DFT results

crystal  space group  system  theory  remark  result
BaAg2GeTe4  I222  -  r2SCAN+rVV10  -  density 6.08 g/cm³; energy above competing phases 18 meV/atom; cohesive energy 3.42 eV/atom; states at Fermi level 0.05 per eV per atom
orthorhombic AuY₆Te₂  Pnma  -  r2SCAN+rVV10  -  states at the Fermi level 0.63 per eV per atom
Zr5Nb3  P4/mmm  -  r²SCAN  -  density 7.257 g/cm³; mean distance to the nearest neighbour 2.954 Å; lattice constant a 3.476 Å; lattice constant c 13.92 Å; mean distance from the Zr site to its 8 nearest neighbours 3.046 Å
germanium  -  interstitial Zn (Znᵢ) diffusion, net charge 0  RPA+ on r2SCAN's orbitals  At the lowest form or the saddle a carrier is only weakly bound, and spreads over much of the supercell; r2SCAN's gap at that k-point is only 0.23 eV in one structure, and the RPA is unsure at small gaps  migration barrier (in all three dimensions) 0.69 eV